[r2SCAN] K2S3O6 (space group Pnma): vibrational entropy S_vib at T = 50 K = 44 J/(mol K), vibrational entropy S_vib at T = 100 K = 109 J/(mol K), vibrational entropy S_vib at T = 200 K = 208 J/(mol K), vibrational entropy S_vib at T = 298 K = 280 J/(mol K), vibrational entropy S_vib at T = 600 K = 434 J/(mol K), vibrational entropy S_vib at T = 1000 K = 563 J/(mol K)
[r2SCAN+rVV10] a-Ge0.31Te0.17Se0.52 (remark: a learned potential made the glass): vibrational entropy S_vib at 300 K = 4.99 k_B per atom, zero-point energy per atom = 26.7 meV atom⁻¹
[r2SCAN] Cu7In3 with Zn on 6 of 28 Cu sites and Bi on 2 of 12 In sites (remark: it fails the test of stability): relative formation volume ΔV_f/V_elements = -9.04 %, enthalpy of formation from the elements = 0.00822 eV/atom, reaction energy for formation from competing phases = 0.066 eV/atom
[r2SCAN] Pt4Pd5Nb2Hf (space group I4/mmm): E_hull = 27 meV atom⁻¹, cohesive energy E_c = 5.93 eV/atom, density of states at the Fermi level = 0.40 per eV per atom, unrenormalised electronic heat capacity coefficient = 11.3 mJ/(mol K²), density ρ = 14.86 g/cc, ΔE_f with SOC = -0.712 eV/atom
[PBEsol+DMFT] W4NbSc (space group F-43m), at the lattice parameters of ScZrW4: Sommerfeld coefficient = 5.244 mJ/(mol K²)
[r2SCAN] AlFe4Ge (space group Pmc21): E_hull = 49 meV atom⁻¹, cohesive energy E_c = 4.45 eV/atom, density of states at the Fermi level = 0.43 per eV per atom, unrenormalised electronic heat capacity coefficient = 6.12 mJ/(mol K²), density ρ = 7.20 g/cc
[PBEsol+DMFT] LaTi2B2 (space group I4/mmm): Sommerfeld coefficient = 12.065 mJ/(mol K²)
[r2SCAN+U] Ga2MnF6 (space group C2/c): isochoric heat capacity C_V at T = 50 K = 53.1 J/(mol K), isochoric heat capacity C_V at T = 100 K = 108.0 J/(mol K), isochoric heat capacity C_V at T = 200 K = 165.6 J/(mol K), isochoric heat capacity C_V at T = 298 K = 190.8 J/(mol K), isochoric heat capacity C_V at T = 600 K = 214.2 J/(mol K), isochoric heat capacity C_V at T = 1000 K = 220.5 J/(mol K)
[r2SCAN, quasi-harmonic to first order, at constant pressure, with the electrons' part, if any] two-layer pseudowollastonite (CaSiO3) (space group C2/c): constant-pressure heat capacity C_p at 300 K computed with the r2SCAN functional = 87.5 J/(mol K); vs experiment: heat capacity = 20.669 cal/(mol K) (pseudowollastonite, 298 K)
[r2SCAN, harmonic] Ga2BeO4 (space group I-42d): edge wavenumber ratio ν_high/ν_low for the first gap in the r2SCAN lattice vibration spectrum (1 in the absence of a gap) = 1.16, DFT-r2SCAN zero point energy = 84.6 meV atom⁻¹, lattice vibrational entropy (r2SCAN, T = 298 K) = 103.6 J/(mol K)
[PBEsol+DMFT] Pt3FeV2, (010) thin film, thickness ≈ 11 Å, indexed as {110} in the underlying tetragonal cell, Co substituted for the outermost Pt: Sommerfeld coefficient = 38.580 mJ/(mol K²)
[r2SCAN+U] Pu2InF8 (space group Cm): E_hull = 131 meV atom⁻¹, density of states at the Fermi level = 0.77 per eV per atom, unrenormalised electronic heat capacity coefficient = 19.9 mJ/(mol K²), density ρ = 7.23 g/cc, total DOS at the Fermi energy calculated with SOC = 0.77 per eV per atom
[PBEsol+DMFT] NiLaGe3 (space group I4mm): Sommerfeld coefficient = 2.810 mJ/(mol K²)
[PBEsol+DMFT] full-Heusler Co2TiGe, +2% (110) biaxial strain, out-of-plane dimension fixed: Sommerfeld coefficient = 28.332 mJ/(mol K²)
[r2SCAN] VRh3S4 (space group P-43m): E_hull = 148 meV atom⁻¹, cohesive energy E_c = 4.73 eV/atom, density of states at the Fermi level = 0.33 per eV per atom, unrenormalised electronic heat capacity coefficient = 6.24 mJ/(mol K²), density ρ = 4.97 g/cc
[PBEsol+DMFT] NiCoIn2Sb2 (space group R3m): Sommerfeld coefficient = 5.886 mJ/(mol K²)